| compound | symmetry | theory | result |
|---|---|---|---|
| tetragonal AsLiRu | P4/nmm | DFT (r2SCAN) | imaginary part of the interband dielectric function at 0.5 eV 7.5; imaginary part of the interband dielectric function at 0.75 eV 8.3; imaginary part of the interband dielectric function at 1 eV 8.6; imaginary part of the interband dielectric function at 1.25 eV 9.0; imaginary part of the interband dielectric function at 1.5 eV 7.0; imaginary part of the interband dielectric function at 2 eV 17 |
| CaIr2Sb2 | P4/nmm | DFT (r2SCAN) | imaginary part of the interband dielectric function at 0.5 eV 40; imaginary part of the interband dielectric function at 0.75 eV 36; imaginary part of the interband dielectric function at 1 eV 31; imaginary part of the interband dielectric function at 1.25 eV 26; imaginary part of the interband dielectric function at 1.5 eV 20; imaginary part of the interband dielectric function at 2 eV 13 |
| Fe2NiPt3 | Cmmm | DFT (r2SCAN) | imaginary part of the interband dielectric function at 3 eV 17; imaginary part of the interband dielectric function at 5 eV 6.3 |
| monoclinic GaPt8Si2 | C2/m | DFT (r2SCAN) | imaginary part of the interband dielectric function at 3 eV 12; imaginary part of the interband dielectric function at 5 eV 6.1 |
| Ba2Ag3Ge | Pmm2 | DFT (r2SCAN) | imaginary part of the interband dielectric function at 0.5 eV 26; imaginary part of the interband dielectric function at 0.75 eV 22; imaginary part of the interband dielectric function at 1 eV 26; imaginary part of the interband dielectric function at 1.25 eV 19; imaginary part of the interband dielectric function at 1.5 eV 20; imaginary part of the interband dielectric function at 2 eV 13 |
| tetragonal Ba2MgPt4Sn3 | P-4m2 | DFT (r2SCAN) | imaginary part of the interband dielectric function at 3 eV 8.1; imaginary part of the interband dielectric function at 5 eV 6.2 |
| tetragonal BaP2Rh2 | I4/mmm | DFT (r2SCAN) | imaginary part of the interband dielectric function at 0.5 eV 21; imaginary part of the interband dielectric function at 0.75 eV 14; imaginary part of the interband dielectric function at 1 eV 15; imaginary part of the interband dielectric function at 1.25 eV 16; imaginary part of the interband dielectric function at 1.5 eV 12; imaginary part of the interband dielectric function at 2 eV 9.0 |
| La4Bi2SbTe | P2/m | r²SCAN+rVV10 | imaginary part of the interband dielectric function at 0.5 eV 1.2; imaginary part of the interband dielectric function at 0.75 eV 0.37; imaginary part of the interband dielectric function at 1 eV 0.40; imaginary part of the interband dielectric function at 1.25 eV 2.7; imaginary part of the interband dielectric function at 1.5 eV 5.9; imaginary part of the interband dielectric function at 2 eV 9.3 |
| orthorhombic Ca3Ge4Pt2Rh2 | Immm | DFT (r2SCAN) | imaginary part of the interband dielectric function at 3 eV 8.7; imaginary part of the interband dielectric function at 5 eV 5.6 |
| tetragonal MoNZr | P4/nmm | DFT (r2SCAN) | imaginary part of the interband dielectric function at 0.5 eV 29; imaginary part of the interband dielectric function at 0.75 eV 17; imaginary part of the interband dielectric function at 1 eV 11; imaginary part of the interband dielectric function at 1.25 eV 15; imaginary part of the interband dielectric function at 1.5 eV 21; imaginary part of the interband dielectric function at 2 eV 12 |
| monoclinic Cu2Te3Zr | P2_1/m | r²SCAN+rVV10 | imaginary part of the interband dielectric function at 0.5 eV 8.2; imaginary part of the interband dielectric function at 0.75 eV 7.6; imaginary part of the interband dielectric function at 1 eV 3.5; imaginary part of the interband dielectric function at 1.25 eV 3.9; imaginary part of the interband dielectric function at 1.5 eV 5.0; imaginary part of the interband dielectric function at 2 eV 9.2 |
| tetragonal Al4TaTi5 | P4/mmm | DFT (r2SCAN) | imaginary part of the interband dielectric function at 0.5 eV 39; imaginary part of the interband dielectric function at 0.75 eV 43; imaginary part of the interband dielectric function at 1 eV 41; imaginary part of the interband dielectric function at 1.25 eV 38; imaginary part of the interband dielectric function at 1.5 eV 32; imaginary part of the interband dielectric function at 2 eV 23 |
| tetragonal MnNbRhTi | P4mm | DFT (r2SCAN) | imaginary part of the interband dielectric function at 3 eV 19; imaginary part of the interband dielectric function at 5 eV 12 |
| rhombohedral Hf2Ni3Sn2 | R3m | DFT (r2SCAN) | imaginary part of the interband dielectric function at 0.5 eV 18; imaginary part of the interband dielectric function at 0.75 eV 29; imaginary part of the interband dielectric function at 1 eV 20; imaginary part of the interband dielectric function at 1.25 eV 14; imaginary part of the interband dielectric function at 1.5 eV 19; imaginary part of the interband dielectric function at 2 eV 17 |
| hexagonal AuC3V4 | P6_3/mmc | DFT (r2SCAN) | imaginary part of the interband dielectric function at 3 eV 14; imaginary part of the interband dielectric function at 5 eV 10 |
| cubic CoCuNbRh | F-43m | DFT (r2SCAN) | imaginary part of the interband dielectric function at 0.5 eV 50; imaginary part of the interband dielectric function at 0.75 eV 40; imaginary part of the interband dielectric function at 1 eV 32; imaginary part of the interband dielectric function at 1.25 eV 33; imaginary part of the interband dielectric function at 1.5 eV 33; imaginary part of the interband dielectric function at 2 eV 29 |
| tetragonal CaIrRhSn2 | P4/nmm | DFT (r2SCAN) | imaginary part of the interband dielectric function at 0.5 eV 82; imaginary part of the interband dielectric function at 0.75 eV 60; imaginary part of the interband dielectric function at 1 eV 32; imaginary part of the interband dielectric function at 1.25 eV 33; imaginary part of the interband dielectric function at 1.5 eV 25; imaginary part of the interband dielectric function at 2 eV 13 |
| orthorhombic Cu3Ni | Cmmm | DFT (r2SCAN) | imaginary part of the interband dielectric function at 0.5 eV 56; imaginary part of the interband dielectric function at 0.75 eV 42; imaginary part of the interband dielectric function at 1 eV 28; imaginary part of the interband dielectric function at 1.25 eV 22; imaginary part of the interband dielectric function at 1.5 eV 17; imaginary part of the interband dielectric function at 2 eV 14 |
| Ta2Pd6Pt | C2/m | DFT (r2SCAN) | imaginary part of the interband dielectric function at 0.5 eV 65; imaginary part of the interband dielectric function at 0.75 eV 47; imaginary part of the interband dielectric function at 1 eV 41; imaginary part of the interband dielectric function at 1.25 eV 34; imaginary part of the interband dielectric function at 1.5 eV 31; imaginary part of the interband dielectric function at 2 eV 25 |
| Mo3PtN | Pm-3m | DFT (r2SCAN) | imaginary part of the interband dielectric function at 3 eV 13; imaginary part of the interband dielectric function at 5 eV 11 |
| rhombohedral Ag2AuCa4 | R-3m | DFT (r2SCAN) | imaginary part of the interband dielectric function at 0.5 eV 87; imaginary part of the interband dielectric function at 0.75 eV 72; imaginary part of the interband dielectric function at 1 eV 34; imaginary part of the interband dielectric function at 1.25 eV 20; imaginary part of the interband dielectric function at 1.5 eV 10; imaginary part of the interband dielectric function at 2 eV 4.7 |
| tetragonal BaCuSe2 | P4/nmm | r²SCAN+rVV10 | imaginary part of the interband dielectric function at 3 eV 1.7; imaginary part of the interband dielectric function at 5 eV 9.8 |
| hexagonal CaHgSn | P6_3mc | DFT (r2SCAN) | imaginary part of the interband dielectric function at 0.5 eV 3.3; imaginary part of the interband dielectric function at 0.75 eV 10; imaginary part of the interband dielectric function at 1 eV 19; imaginary part of the interband dielectric function at 1.25 eV 21; imaginary part of the interband dielectric function at 1.5 eV 22; imaginary part of the interband dielectric function at 2 eV 41 |
| monoclinic Ca5MgNi4 | C2/m | DFT (r2SCAN) | imaginary part of the interband dielectric function at 3 eV 6.9; imaginary part of the interband dielectric function at 5 eV 2.8 |